Simulation summary

Cr4GeC2As (space group #187) by PBEsol+DMFT → electronic heat capacity coefficient γ 28.024 mJ/(mol K²)
LaScNi2Sn2 (space group P-3m1) by PBEsol+DMFT → electronic heat capacity coefficient γ 7.590 mJ/(mol K²)
TiIrSi (space group #187) by PBEsol+DMFT → electronic heat capacity coefficient γ 6.690 mJ/(mol K²)
titanium monosulphide (TiS) (space group #62), keeping the TiSe lattice by PBEsol+DMFT → electronic heat capacity coefficient γ 3.498 mJ/(mol K²)
BaFe2Si2(1 0 1) (space group #139), t_film = 3.8 Å by PBEsol+DMFT → electronic heat capacity coefficient γ 94.80 mJ/(mol K²)
Ti6O (space group P-31m), +1% uniaxial strain along [11-20] by PBEsol+DMFT → electronic heat capacity coefficient γ 13.923 mJ/(mol K²)
NdNiAl2 (space group Cmcm), -2% uniaxial strain along [001] by PBEsol+DMFT → electronic heat capacity coefficient γ 5.604 mJ/(mol K²)
ordered Mg0.5Cd0.5IrRhAl (space group #115) by PBEsol+DMFT → electronic heat capacity coefficient γ 2.636 mJ/(mol K²)
Rh2AlSi2 (space group #164) by PBEsol+DMFT → electronic heat capacity coefficient γ 2.635 mJ/(mol K²)
Nb2CSe2 (space group #166) by PBEsol+DMFT → electronic heat capacity coefficient γ 2.845 mJ/(mol K²)
Rh3Ni (space group I4/mmm), (100) surface, 3.7 Å film by PBEsol+DMFT → electronic heat capacity coefficient γ 42.04 mJ/(mol K²)
Ru2NiSn (space group #123) by PBEsol+DMFT → electronic heat capacity coefficient γ 9.116 mJ/(mol K²)
TaCo3(0001) (space group #194), t_film = 8.2 Å by PBEsol+DMFT → electronic heat capacity coefficient γ 31.684 mJ/(mol K²)
Ti2FeIr2PdTl2 (space group #115) by PBEsol+DMFT → electronic heat capacity coefficient γ 10.920 mJ/(mol K²)
Ni2Se3 (space group #148) by PBEsol+DMFT → electronic heat capacity coefficient γ 7.615 mJ/(mol K²)
TaNi4Al3 (space group #123) by PBEsol+DMFT → electronic heat capacity coefficient γ 14.104 mJ/(mol K²)
monoclinic NiCo2Se4(0 0 1) (space group #12), t_film = 10.5 Å by PBEsol+DMFT → electronic heat capacity coefficient γ 21.196 mJ/(mol K²)
1T-vanadium(IV) selenide (VSe2) (space group #164), biaxially strained by +0.8% in the (0001) plane by PBEsol+DMFT → electronic heat capacity coefficient γ 13.122 mJ/(mol K²)
palladium (Pd) (space group #225), +0.8% [111] uniaxial strain by PBEsol+DMFT → electronic heat capacity coefficient γ 6.794 mJ/(mol K²) [observed: unstrained Pd (Fm-3m): Sommerfeld coefficient = 9.4 mJ/(mol K²)]
Mn5Co (space group #189) by PBEsol+DMFT → electronic heat capacity coefficient γ 20.172 mJ/(mol K²)
ordered RhZn0.5Mg0.5 (space group #123) by PBEsol+DMFT → electronic heat capacity coefficient γ 2.490 mJ/(mol K²)
Ti2AlC (space group #166) by PBEsol+DMFT → electronic heat capacity coefficient γ 3.436 mJ/(mol K²) [observed: Ti2AlC (MAX phase, P63/mmc): Sommerfeld coefficient = 4.6 mJ/(mol K²) (low-temperature heat capacity)]
Ir2NiAu2 (space group #166), keeping the Ir2Cu2Ni lattice by PBEsol+DMFT → electronic heat capacity coefficient γ 11.155 mJ/(mol K²)
TiPSe4 (space group #10) by PBEsol+DMFT → electronic heat capacity coefficient γ 6.360 mJ/(mol K²)